* CuMo2SbO8 [C2/c], holes: HSE06 with spin–orbit coupling (remark: The holes are so heavy that they may hop rather than move in bands, which the calculation assumes) thermoelectric power (TEP) at 300 K with doping of 1e+18 per cubic centimetre 764 μV K⁻¹, thermoelectric power (TEP) at 300 K with doping of 1e+19 per cubic centimetre 566 μV K⁻¹, thermoelectric power (TEP) at 300 K with doping of 1e+20 per cubic centimetre 367 μV K⁻¹, thermoelectric power (TEP) at 300 K with doping of 1e+21 per cubic centimetre 166 μV K⁻¹
* monoclinic La3AgO6 [P2/m], antisite Ag on the La sublattice, Wyckoff position 2n (0.39, 0.5, 0.23), in equilibrium with the host's decomposition products: r²SCAN with HSE06 band edges (remark: further charges may be stable) midgap formation energy 1.16 eV
* monoclinic Ba3ScInN4 [P2_1/c]: r2SCAN crystal density 5.77 g/cm³, energy relative to the most stable decomposition products 175 meV/atom, E_coh per atom 4.34 eV per atom
* orthorhombic Sr3Rh3Si2 [Pnma]: r2SCAN ρλ along the worst axis 63.2 ×10⁻¹⁶ Ω m²
* orthorhombic Bi2InTaO7 [Imma]: r2SCAN energy separation between the two highest valence bands 0.03 eV
* orthorhombic Na2LiGaAs2 [Cmce]: r2SCAN B/G 1.47, vl 4.40 km/s, sound velocity vT (shear mode) 2.63 km/s, Debye-averaged speed of sound 2.91 km/s, TD 316 K, minimum lattice thermal conductivity 0.72 W/(m K)
* triclinic C40H24N2Ni2O10 [P-1]: r²SCAN+rVV10 K0 15 GPa
* tetragonal Pd2Cu5Au [I4/mmm]: r2SCAN electric field gradient Vzz at Pd -2.93 ×10²¹ V/m², Pd-site field-gradient asymmetry parameter 0.23, Pd quadrupolar coupling constant CQ (absolute value) 46.7 MHz, highest zero-field quadrupole resonance frequency of the Pd nuclei 13.9 MHz